Computed values

Calculations on Ta2Sn3S2Se8 [P3m1] with r2SCAN+rVV10 yield an atomic volume of 24.1 Å3/atom.